First-principles data

Crystal & Space group & Case & Method & Remark & Result \\
\hline
orthorhombic Li$_2$LaAg & Cmcm & pair: Ag Li & PET-MAD, in a cluster expansion on structures that the potential relaxed and DFT didn't & - & disordering temperature by a learned potential's cluster expansion 764 K; temperature of full disorder by a learned potential's cluster expansion 1926 K; share of antisites at 1000 K by a learned potential's cluster expansion 44.4 %; ordering energy by a learned potential's cluster expansion 37 meV per atom \\
tetragonal Sr$_2$Eu$_2$Sb$_2$O & I4/mmm & pair: Eu Sr & PET-OMATPES, in a cluster expansion on structures that the potential relaxed and DFT didn't & - & disordering temperature by a learned potential's cluster expansion 1114 K; share of antisites at 1000 K by a learned potential's cluster expansion 17.6 %; ordering energy by a learned potential's cluster expansion 38 meV per atom \\
TlLuTe2 & P63/mmc & pair: Lu Tl & PET-MAD, in a cluster expansion on structures that the potential relaxed and DFT didn't & or higher & disordering temperature by a learned potential's cluster expansion 4000 K; temperature of full disorder by a learned potential's cluster expansion 4000 K \\